First-principles data

At the HSE level, a (001)-oriented film of Mg3PdIn (about 9 Å thick (on the ordered crystal's own axes), with Sn for the outermost In) shows a theoretical VBM–CBM gap of 0.00 eV.